Simulation summary

| crystal | symmetry | method | NN Pt–Al separation [Å] | NN Ru–Al separation [Å] |
|---|---|---|---|---|
| RuPtAl2 intermetallic | No. 225 | r2SCAN meta-GGA | 2.60 | 2.60 |